According to DFT (LDA), MgPdCuSi (F-43m) has a unit cell volume of 213.4 Å³ and a number of atoms in the cell of 16.

At the DFT (r2SCAN) level, Cu2ZnTiTe4 (P-42m) shows a unit cell volume of 218.5 Å³ and a number of atoms in the cell of 8.

According to r2SCAN+rVV10, K4ZnAs2 (R-3m) has a unit cell volume (hexagonal axes, Z = 3) of 748.9 Å³.

According to DFT-PBE, TmAu (Pm-3m) has a unit cell volume (Z = 1) of 47.04 Å³.